Computed values

Calculations on an O vacancy (VO) in α-lanthanum metaborate (8f position, fractional coordinates 0.11, 0.11, 0.72, synthesis conditions most favouring the defect) with r²SCAN with HSE06 band edges (remark: further charges may be stable) yield a formation energy for EF in the middle of the band gap of 1.62 eV. With r²SCAN with HSE06 band edges, we obtain for an Ag self-interstitial (Ag_i) in Ag3AuSe2 (I4_132) (growth conditions giving the lowest defect formation energy) a formation energy for EF in the middle of the band gap of 0.36 eV. Calculations on a La substitutional on Sr (LaSr) in aragonite-type strontium carbonate (growth conditions giving the lowest defect formation energy) with r²SCAN with HSE06 band edges yield a formation energy for EF in the middle of the band gap of 0.13 eV. Calculations on a Si substitutional on Al (SiAl) in Al3BC3 (P6_3cm) (Wyckoff 2a (0, 0, 0), at the chemical potential limit that most favors the defect) with r²SCAN with HSE06 band edges yield a formation energy for EF in the middle of the band gap of 0.64 eV. With r²SCAN with HSE06 band edges, we obtain for a F substitutional on O (FO) in zinc orthostannate (Zn2SnO4) (Cmmm) (lattice site 4j, frac. coords. 0 0.28 0.5, grown under conditions where the defect forms most readily) a formation energy for EF in the middle of the band gap of -1.01 eV. With r²SCAN+rVV10 with HSE06 band edges, we obtain for As on S's site in TiS3 (P21/m) (site 2e at 0.03 0.25 0.82, in the growth that favours it most) (remark: further charges may be stable) a formation energy for EF in the middle of the band gap of 1.79 eV. Calculations on H at an interstitial site (H_i) in Ba5SnTe6 (C2/m) (growth conditions giving the lowest defect formation energy) with r²SCAN+rVV10 with HSE06 band edges yield a formation energy for EF in the middle of the band gap of 1.61 eV. Calculations on Te vacancy in Sb2TeS2 (R3m) (in the growth that favours it most) with r²SCAN+rVV10 with HSE06 band edges (remark: further charges may be stable) yield a formation energy for EF in the middle of the band gap of 0.42 eV.